DFT results

Task: estimate the r2SCAN+SOC result for the neutral Va_La defect (next to 5 Cl and 1 In) in Cl5InLa4 (C2/m) (30 atoms per supercell).
Answer: DOS within ~0.4 eV of E_F 0.534 states/eV per atom